First-principles data

Formula, Symmetry, Functional, Result
rhombohedral Cu3Mg2SbO6, R-3c, r2SCAN, Cu c-axis RMS displacement at 298 K 0.062 Å; u_rms of Cu perpendicular to c at 298 K 0.122 Å; Mg c-axis RMS displacement at 298 K 0.088 Å; u_rms of Mg perpendicular to c at 298 K 0.069 Å; Sb c-axis RMS displacement at 298 K 0.058 Å; u_rms of Sb perpendicular to c at 298 K 0.057 Å
monoclinic Na2ZnO2, P21/c, r2SCAN, rms vibrational amplitude of Na in the a direction at 298 K 0.119 Å; root mean square displacement (RMSD) of Na along the crystallographic b axis at 298 K 0.109 Å; Na c-axis RMS displacement at 298 K 0.114 Å; rms vibrational amplitude of Zn in the a direction at 298 K 0.090 Å; root mean square displacement (RMSD) of Zn along the crystallographic b axis at 298 K 0.085 Å; Zn c-axis RMS displacement at 298 K 0.096 Å
rhombohedral cobalt zirconium hexafluoride, R-3, r2SCAN+U, Co c-axis RMS displacement at 298 K 0.092 Å; u_rms of Co perpendicular to c at 298 K 0.093 Å; Zr c-axis RMS displacement at 298 K 0.086 Å; u_rms of Zr perpendicular to c at 298 K 0.091 Å; F c-axis RMS displacement at 298 K 0.140 Å; u_rms of F perpendicular to c at 298 K 0.136 Å
tetragonal aluminium tantalate, I41md, r2SCAN, Al c-axis RMS displacement at 298 K 0.053 Å; u_rms of Al perpendicular to c at 298 K 0.067 Å; Ta c-axis RMS displacement at 298 K 0.048 Å; u_rms of Ta perpendicular to c at 298 K 0.060 Å; O c-axis RMS displacement at 298 K 0.062 Å; u_rms of O perpendicular to c at 298 K 0.068 Å
monoclinic CaMg4S5, C2/m, r2SCAN, rms vibrational amplitude of Ca in the a direction at 298 K 0.085 Å; root mean square displacement (RMSD) of Ca along the crystallographic b axis at 298 K 0.082 Å; Ca c-axis RMS displacement at 298 K 0.084 Å; rms vibrational amplitude of Mg in the a direction at 298 K 0.097 Å; root mean square displacement (RMSD) of Mg along the crystallographic b axis at 298 K 0.098 Å; Mg c-axis RMS displacement at 298 K 0.098 Å
Y2Cu2O5, Pnma, r2SCAN, rms vibrational amplitude of Y in the a direction at 298 K 0.064 Å; root mean square displacement (RMSD) of Y along the crystallographic b axis at 298 K 0.077 Å; Y c-axis RMS displacement at 298 K 0.065 Å; rms vibrational amplitude of Cu in the a direction at 298 K 0.093 Å; root mean square displacement (RMSD) of Cu along the crystallographic b axis at 298 K 0.063 Å; Cu c-axis RMS displacement at 298 K 0.095 Å
orthorhombic BaCu3O4, Cmmm, r2SCAN, rms vibrational amplitude of Ba in the a direction at 298 K 0.092 Å; root mean square displacement (RMSD) of Ba along the crystallographic b axis at 298 K 0.096 Å; Ba c-axis RMS displacement at 298 K 0.090 Å; rms vibrational amplitude of Cu in the a direction at 298 K 0.066 Å; root mean square displacement (RMSD) of Cu along the crystallographic b axis at 298 K 0.065 Å; Cu c-axis RMS displacement at 298 K 0.122 Å
tetragonal YAu2Si2, I4/mmm, r2SCAN, Y c-axis RMS displacement at 298 K 0.086 Å; u_rms of Y perpendicular to c at 298 K 0.092 Å; Au c-axis RMS displacement at 298 K 0.118 Å; u_rms of Au perpendicular to c at 298 K 0.093 Å; Si c-axis RMS displacement at 298 K 0.077 Å; u_rms of Si perpendicular to c at 298 K 0.091 Å